DFT results

At the DFT-HSE06 level, α-Sr3(PO4)2 (space group R-3m, #166) (temperature: 300) shows a lattice thermal conductivity along c at 300 K by the Boltzmann equation in HSE06 of 1.72 W/(m K).
At the DFT-HSE06 level, BaMg5As4 (space group P-3m1, #164) (temperature: 300) shows a lattice thermal conductivity along c at 300 K by the Boltzmann equation in HSE06 of 1.42 W/(m K).
At the DFT-HSE06 level, MgHgSi2P4 (space group I-4, #82) (temperature: 300) shows a lattice thermal conductivity along c at 300 K by the Boltzmann equation in HSE06 of 7.35 W/(m K).
At the DFT-HSE06 level, InAlO3 (space group P63/mmc) (temperature: 300, grain: 20) shows a lattice thermal conductivity along c at 300 K by the Boltzmann equation in HSE06 of 24.45 W/(m K).
At the DFT-HSE06 level, β-B2O3 (space group Cmc21, #36) (temperature: 300) shows a lattice thermal conductivity along c at 300 K by the Boltzmann equation in HSE06 of 125.34 W/(m K). Measurements on B2O3 (amorphous) find a thermal conductivity of 0.58 W/(m K) (300 K).
At the DFT-HSE06 level, O3-NaScO2 (space group R-3m, #166) (temperature: 300) shows a lattice thermal conductivity along c at 300 K by the Boltzmann equation in HSE06 of 6.59 W/(m K).
At the DFT-HSE06 level, Cu2Ga2Se3S (space group C2) (temperature: 300) shows a lattice thermal conductivity along c at 300 K by the Boltzmann equation in HSE06 of 5.70 W/(m K).